{"formula": "monoclinic Cd₂H₂O₆Se", "sg": "C2/c", "xc": "DFT (r2SCAN)", "field gradient Vzz (Se) [×10²¹ V/m²]": -2.07, "field gradient's asymmetry (Se)": 0.63}
{"formula": "monoclinic Ge₄NbV", "sg": "C2/m", "xc": "DFT (r2SCAN)", "field gradient Vzz (Nb) [×10²¹ V/m²]": -1.88, "field gradient's asymmetry (Nb)": 0.50, "quadrupole coupling size (Nb) [MHz]": 14.6, "highest NQR line (Nb) [MHz]": 2.38, "field gradient Vzz (V) [×10²¹ V/m²]": -1.38, "field gradient's asymmetry (V)": 0.96}
{"formula": "orthorhombic mercury(II) hydroxide fluoride", "sg": "P2₁2₁2₁", "xc": "DFT (r2SCAN)", "field gradient Vzz (O) [×10²¹ V/m²]": -7.58, "field gradient's asymmetry (O)": 0.12, "quadrupole coupling size (O) [MHz]": 4.69, "highest NQR line (O) [MHz]": 1.40, "field gradient Vzz (H) [×10²¹ V/m²]": 2.25, "field gradient's asymmetry (H)": 0.06}
{"formula": "La8CoRhIr2", "sg": "P2/m", "xc": "DFT (r2SCAN)", "field gradient Vzz (Co) [×10²¹ V/m²]": -6.50, "field gradient's asymmetry (Co)": 0.29, "quadrupole coupling size (Co) [MHz]": 66.0, "highest NQR line (Co) [MHz]": 14.0, "field gradient Vzz (Rh) [×10²¹ V/m²]": 8.14, "field gradient's asymmetry (Rh)": 0.86}
{"formula": "tetragonal CuNi₅Ti₂", "sg": "I4/mmm", "xc": "DFT (r2SCAN)", "field gradient Vzz (Ti) [×10²¹ V/m²]": -0.47, "field gradient's asymmetry (Ti)": 0.94, "quadrupole coupling size (Ti) [MHz]": 2.81, "highest NQR line (Ti) [MHz]": 0.545, "field gradient Vzz (Cu) [×10²¹ V/m²]": -1.72, "field gradient's asymmetry (Cu)": 0.00}
{"formula": "rhombohedral NiS₂Te", "sg": "R3̄m", "xc": "DFT (r2SCAN)", "field gradient Vzz (Ni) [×10²¹ V/m²]": 0.74, "field gradient's asymmetry (Ni)": 0.28, "quadrupole coupling size (Ni) [MHz]": 2.91, "highest NQR line (Ni) [MHz]": 1.47, "field gradient Vzz (Te) [×10²¹ V/m²]": 49.4, "field gradient's asymmetry (Te)": 0.01}
{"formula": "Pd6Au5Al", "sg": "Immm", "xc": "DFT (r2SCAN)", "field gradient Vzz (Al) [×10²¹ V/m²]": 0.53, "field gradient's asymmetry (Al)": 0.77, "quadrupole coupling size (Al) [MHz]": 1.89, "highest NQR line (Al) [MHz]": 0.521}
{"formula": "orthorhombic Br₅NaPbTl₂", "sg": "Cmc2₁", "xc": "r2SCAN+rVV10", "field gradient Vzz (Na) [×10²¹ V/m²]": -0.76, "field gradient's asymmetry (Na)": 0.95, "quadrupole coupling size (Na) [MHz]": 1.92, "highest NQR line (Na) [MHz]": 1.09, "field gradient Vzz (Pb) [×10²¹ V/m²]": 5.51, "field gradient's asymmetry (Pb)": 0.99}
{"formula": "Zr2RhZn", "sg": "P4/mmm", "xc": "DFT (r2SCAN)", "field gradient Vzz (Zn) [×10²¹ V/m²]": 1.44, "field gradient's asymmetry (Zn)": 0.00, "quadrupole coupling size (Zn) [MHz]": 4.24, "highest NQR line (Zn) [MHz]": 1.27}
{"formula": "triclinic C₁₁H₁₃N₂O₂PS", "sg": "P1̄", "xc": "r2SCAN+rVV10", "field gradient Vzz (P) [×10²¹ V/m²]": -5.93, "field gradient's asymmetry (P)": 0.40, "field gradient Vzz (S) [×10²¹ V/m²]": 17.1, "field gradient's asymmetry (S)": 0.29, "quadrupole coupling size (S) [MHz]": 28.6, "highest NQR line (S) [MHz]": 14.5}
{"formula": "tetragonal AlFeNi₂", "sg": "I4/mmm", "xc": "DFT (r2SCAN)", "field gradient Vzz (Ni) [×10²¹ V/m²]": -0.91, "field gradient's asymmetry (Ni)": 0.00, "quadrupole coupling size (Ni) [MHz]": 3.56, "highest NQR line (Ni) [MHz]": 1.78, "field gradient Vzz (Fe) [×10²¹ V/m²]": -0.44, "field gradient's asymmetry (Fe)": 0.00}
{"formula": "monoclinic AgAuSe₃Te", "sg": "P2₁/m", "xc": "r2SCAN+rVV10", "field gradient Vzz (Ag) [×10²¹ V/m²]": -9.90, "field gradient's asymmetry (Ag)": 0.16, "field gradient Vzz (Te) [×10²¹ V/m²]": -38.0, "field gradient's asymmetry (Te)": 0.39}